Simulation summary

Crystal & Space group & Theory & Result \\
\hline
tetragonal magnesium sulfide & P4$_2$/mnm & SCAN+rVV10 & volume of the conventional unit cell (8 atoms) 185.9 Å³ \\
monoclinic Pb$_2$CdMn$_2$Se$_3$Br$_4$ & C2/m & HSEsol & cell volume V (Z = 2) 620.2 Å³ \\
tetragonal MoCoAl$_5$ & P4/mmm & PET-OMat-S (machine-learned potential) & volume of the conventional unit cell (7 atoms) 105.3 Å³ \\
PbMgSSe & Pmm2 & DFT (PBEsol) & unit cell volume (Z = 1) 120.0 Å³ \\